Simulation summary

| formula | symmetry | functional | result |
|---|---|---|---|
| ordered Cs$_{0.4}$Na$_{0.6}$Cl | Immm, #71 | r²SCAN+rVV10 | heat of formation -2.16 eV/atom |
| CsRuAgH$_6$ | Cm, #8 | r²SCAN shifted to the HSE06 gap | long-wavelength index of refraction 2.09; electronic part of the relative permittivity (ε$_{el}$) 4.39; 589 nm refractive index 2.20; double refraction at long wavelengths 0.183; birefringence at 589 nm 0.279; direct optical absorption onset E$_{onset}$ at 1 μm⁻¹ 3.10 eV |